First-principles data

* CsIn3Br8 in P-3m1: r2SCAN + spin-orbit coupling valence spin splitting 0.00 meV, valence spin splitting coefficient α 0.00 eV Å, conduction spin splitting 0.00 meV, conduction spin splitting coefficient α 0.00 eV Å
* orthorhombic Al₂PtZr in Pnma, #62: DFT (r2SCAN) field gradient Vzz (Zr) -1.56 ×10²¹ V/m², field gradient's asymmetry (Zr) 0.22, quadrupole coupling size (Zr) 6.64 MHz, highest NQR line (Zr) 1.97 MHz
* trigonal MnSrTeO₆ in P312, #149, evaluated at temperature T = 300 K: r2SCAN+U median speed (heat carriers along the best direction) 2.4 km/s, median lifetime (heat carriers along the best direction) 13 ps
* cubic Co₂Mg₃Si in Fd3̄m, #227: DFT (r2SCAN) electrons per atom (filled shells, Co 3d) 8.1, band centre from the Fermi level (filled shells, Co 3d) -1.89 eV, electrons per atom (filled shells, Si 3p) 3.6, band centre from the Fermi level (filled shells, Si 3p) -4.08 eV